Computed values

HSE06+D3(BJ) predicts that Sn3SeS5 (R3, #146) (uniaxial strain ∥ [11-20]: -2.25%) has a theoretical smallest direct gap of 2.092 eV, an energy relative to the unstrained cell of 4.611 meV/atom and a uniaxial stress, positive in tension of -2.956 GPa. HSE gives MgCdZn4Se2Te4 (C222) (+1.2% shear strain between [100] and [010]) a theoretical smallest direct gap of 2.063 eV. HSE03 gives a (110)-oriented Ti2Pd2GaBi surface (I-42d, #122) (thickness t = 4.3 Å) (remark: doubtful: the gap is so narrow that the bands may be crossed or inverted) a theoretical smallest direct gap of 0.254 eV. r²SCAN50 predicts that ZnTiF6 (Fm-3m, #225) (+3% isotropic strain within the (001) plane) has a theoretical smallest direct gap of 10.90 eV. GW (G0W0@HSE06) predicts that C6H10Se6 (C2, #5) (P = 6 GPa) has a theoretical smallest direct gap of 2.435 eV. HSE gives Pb3SnS4 (R-3m) (+1.2% biaxial strain in the (0001) plane) a theoretical smallest direct gap of 0.579 eV, an energy relative to the unstrained cell of 2.009 meV/atom and a mean in-plane stress, positive in tension of 1.017 GPa. HSE gives IrPTe (Pbca, #61) a theoretical smallest direct gap of 1.748 eV. DD-RSH-CAM predicts that CO2 (Pa-3) has a theoretical smallest direct gap of 12.59 eV. CAM-B3LYP gives InAl2P2Bi (I-4m2) a theoretical smallest direct gap of 3.817 eV. r²SCAN+D3(BJ) predicts that CaCdAl8O14 (C2) (+0.75% uniaxial strain along [010]) has a theoretical smallest direct gap of 4.036 eV. DD-r²SCANH predicts that H4GeNCl3 (R3, #146) (cell parameters taken from H4SnNCl3) has a theoretical smallest direct gap of 5.286 eV. r²SCAN predicts that Sr3Ge2O7 (I4/mmm) (+1.5% uniaxial strain along [110]) has a theoretical smallest direct gap of 2.718 eV. DFT-LDA gives C4H6N6Se3 (C2/c, #15) a theoretical smallest direct gap of 1.274 eV. sX-LDA gives C14H24Ge2 (C2/m) (at 2 GPa) a theoretical smallest direct gap of 5.096 eV. TPSS predicts that In2Al3As4P (R3m, #160) has a theoretical smallest direct gap of 1.007 eV. r²SCAN+D4 gives InSH (Pm, #6) (uniaxial strain ∥ [001]: -2%) a theoretical smallest direct gap of 2.264 eV. DD-r²SCANH gives BaGeTeO6 (P-6c2) a theoretical smallest direct gap of 6.869 eV. HSE03 gives GaAlN2 (R-3m, #166) (uniaxial strain ∥ [11-20]: +2.4%) a theoretical smallest direct gap of 3.684 eV. r²SCANh gives C4H20Cl6Ir2O6 (P-1, #2) (+0.8% isotropic strain within the (001) plane) a theoretical smallest direct gap of 3.439 eV. GGA-PBEsol predicts that LiCa4B3N6 (Im-3m, #229) has a theoretical smallest direct gap of 3.033 eV. r²SCANh predicts that HgZn3S2Te2 (R3m, #160) has a theoretical smallest direct gap of 0.273 eV. r²SCAN gives PbSrAsSbO6 (F-43m, #216) (remark: doubtful: two programs disagree under PBEsol) a theoretical smallest direct gap of 1.844 eV. DFT-LDA gives Hf2PtS2Se4 (P3m1) a theoretical smallest direct gap of 1.019 eV. evGW0@PBEsol predicts that MgCdZnO3 (R3m, #160) has a theoretical smallest direct gap of 1.870 eV. r²SCAN predicts that Sc3InGaN5 (Imm2, #44) has a theoretical smallest direct gap of 1.578 eV. HSE predicts that Pb3CdSe4 (P4/mmm, #123) has a theoretical smallest direct gap of 0.806 eV. HSE predicts that Cu4CdHgCl8 (Amm2, #38) (cell parameters taken from Cu4CdHgBr8) has a theoretical smallest direct gap of 1.961 eV. HSE predicts that Hg3Be2S5 (R3m) (-3% uniaxial strain along [0001], other dimensions held) has a theoretical smallest direct gap of 1.254 eV. MS0 gives a (10-10)-oriented Li2TlAsI6 surface (R-3, #148) (thickness t = 8.3 Å) a theoretical smallest direct gap of 1.647 eV. HSE06+D3(BJ) gives C2H2N2S2 (Pbca, #61) (P = 4.5 GPa) (remark: doubtful: the cells may differ in a second way, such as a distortion that only some of them made, so their differences needn't come from the stated change) a theoretical smallest direct gap of 3.672 eV. DD-RSH-CAM gives In6WO12 (R-3, #148) (+2.4% isotropic strain within the (10-10) plane) a theoretical smallest direct gap of 4.298 eV. HSE gives Mg2Zn2SeTe3 (P-4m2) (+1.5% shear strain between [100] and [001]) a theoretical smallest direct gap of 2.508 eV, an energy relative to the unstrained cell of 0.462 meV/atom and a shear stress of 0.334 GPa.